| Compound | Method | Remark | Hole barrier [eV] |
|---|---|---|---|
| film of Pb₃Ti on amorphous Al₂O₃ | r²SCAN with HSE06 band edges | a learned potential made the glass; doubtful | 4.442 |
| Al3Ti on amorphous ZrO2 | r²SCAN with HSE06 band edges | a learned potential made the glass; doubtful | 4.232 |